Simulation summary

Task: estimate the MACE-MPA-0 (machine-learned potential) result for ZnPtCoZr (space group F-43m).
Answer: volume 15.4 Å³ per atom

Q: What does hybrid DFT (HSE06) give for Co2Ru3Mo (space group P-6m2) (remark: doubtful)?
A: The volume is 13.7 Å³ per atom.

Task: estimate the PET-OMat-S (machine-learned potential) result for Mn4TiSc (space group P4/mmm).
Answer: volume 13.3 Å³ per atom

Q: What does hybrid DFT (HSE06) give for Cd6S2SeTe3 (space group P3m1) (biaxial ε∥ = -1.6%, (10-10) plane)?
A: The volume is 30.3 Å³ per atom.